[PBEsol] MgAl2Se4 in I422: CBM effective mass = 0.12 m0
[r2SCAN] SnGeTeS3 in P1 (remark: doubtful): CBM effective mass = 0.72 m0
[r2SCAN+rVV10] C₁₀H₁₈N₈S₂ in C2/c: CBM effective mass = 2.70 m0
[r2SCAN] lithium beryllium phosphate in R3: CBM effective mass = 0.59 m0
[rSCAN] Ba₄PBiO in I4mm: CBM effective mass = 0.24 m0
[rev-vdW-DF2] arsenic pentachloride in C2/m, P = 2 GPa: CBM effective mass = 0.39 m0
[r2SCAN+rVV10] PrNdGeI2 in P3m1: CBM effective mass = 0.29 m0
[r2SCAN] Ti2ON2 in P1: CBM effective mass = 0.92 m0
[PBEsol] Sc₄S₃O₄ in Amm2 (remark: doubtful): CBM effective mass = 0.29 m0
[PBEsol] Tl2NbO3F in I4mm, -1% uniaxial strain along [100] (remark: doubtful): CBM effective mass = 0.44 m0
[HSE06] Al₃AsSb₂ in P6₃mc: CBM effective mass = 0.14 m0
[PBEsol] RbLi2As in Fm-3m: CBM effective mass = 0.15 m0
[r2SCAN+D3(BJ)] C₁₈H₄F₄N₄Te₄ in P1̄ (remark: doubtful): CBM effective mass = 1.82 m0
[r2SCAN+U+rVV10] Cr(NH₃)₂HP₂O₇·3H₂O in P1̄: CBM effective mass = 35.00 m0
[r2SCAN+D3(BJ)] GeAlSbSe in P3m1 (remark: doubtful): CBM effective mass = 0.39 m0
[r2SCAN+rVV10] La₂TeS₂ in Immm: CBM effective mass = 0.77 m0
[r2SCAN+rVV10] potassium indium tin chloride (KInSnCl₆) in P312: CBM effective mass = 1.00 m0
[r2SCAN] silver palladium chloride (Ag₂PdCl₆) in Pnnm: CBM effective mass = 4.50 m0
[r2SCAN+rVV10] Tl2Y2PaSe6 in C2/m: CBM effective mass = 2.90 m0
[r2SCAN+D4] CdAl₂SeTe₃ in P1: CBM effective mass = 0.21 m0
[r2SCAN] Sr8PtSi2O14 in C2: CBM effective mass = 3.90 m0
[HSE03+SOC] potassium rhodium telluride (KRhTe₂) in P3̄m1: CBM effective mass = 0.27 m0
[r2SCAN] Cd4PbS5 in R3m: CBM effective mass = 0.26 m0
[r2SCAN] gadolinium tungsten oxide (Gd₂W₂O₉) in P1̄: CBM effective mass = 5.00 m0